When BaPbSeBrF (space group #129) is calculated with evGW0, the calculated band gap is 2.0 eV.

When Sc6Ga2ON (space group #225) is calculated with r²SCAN, the reflectance (450 nm) is 53 %, the reflectance (550 nm) is 47 %, the reflectance (633 nm) is 58 % and the reflectance (650 nm) is 59 %.

When FrNO2 (space group #152) is calculated with r²SCAN, the energy above hull is 0.0 meV/atom, the density is 5.22 g/cm³ and the formation energy with spin-orbit coupling is -0.948 eV/atom.

When La3NiSn3 (space group #12) is calculated with r²SCAN, the states at the Fermi level is 0.63 per eV per atom.

When TaFeRuAl (space group #216) is calculated with r²SCAN, the electron density of states mass is 0.68 m_e, the effective density of conduction states at 300 K is 1.4e+19 per cm³, the distance to the next conduction band is 0.06 eV, the hole mass is 0.50 m_e, the hole density of states mass is 1.0 m_e and the effective density of valence states at 300 K is 2.6e+19 per cm³.

We ran HSE06 with spin-orbit coupling where it matters, averaged at 300 K, over all directions on MgIn2Se4 (space group #82) and found that its mean hole mass in HSE06 is 0.99 mₑ.

We ran DD-RSH-CAM on a Te vacancy defect (Vac_{Te}) in Ag2ZnSiTe4 (space group #82) and found that its transition level above valence band (+2/0) is 0.13 eV, its transition level below conduction band (+2/0) is 1.68 eV, its transition level above valence band (0/-2) is 1.29 eV and its transition level below conduction band (0/-2) is 0.52 eV.

When Na2BaMg(PO4)2 (space group #164) is calculated with r²SCAN, the elastic constant (C11) is 177 GPa, the elastic constant (C12) is 68.8 GPa, the elastic constant (C13) is 47.6 GPa, the elastic constant (C33) is 140 GPa, the elastic constant (C44) is 47.0 GPa and the elastic constant (C14) is -6.3 GPa.